Simulation summary

Task: estimate the r2SCAN+rVV10 result for tetragonal BaPo₂ in #140.
Answer: crystal density 7.40 g/cm³, energy above the convex hull of competing phases 28 meV atom⁻¹ and cohesive energy 3.60 eV atom⁻¹

Task: estimate the r2SCAN result for cubic KPtAs (potassium platinum arsenide) in #198.
Answer: crystal density 6.86 g/cm³, cohesive energy 3.79 eV atom⁻¹ and N(EF) 0.19 per eV per atom